## sodium radium tin selenide Na2RaSnSe4 (I-42m)
MS-PBEl results
unit cell volume: 511.7 Å³
number of atoms in the cell: 16
volume per atom: 31.98 Å³

## ferroelectric lithium metaniobate
r2SCAN+rVV10 results
unit cell volume (hexagonal axes, Z = 6): 313.8 Å³
volume per atom: 10.46 Å³